Calculated properties

We ran G₀W₀@r2SCAN on CuMnO2 (space group C2/m) and found that its minimum spin-conserving direct band gap (r2SCAN+G0W0) is 1.77 eV, its CBM spin splitting (G0W0, r²SCAN starting point) is 0.00 eV, its fundamental gap from single-shot GW on top of r²SCAN is 1.57 eV and its VBM spin splitting from G0W0 with an r2SCAN starting point is 0.00 eV.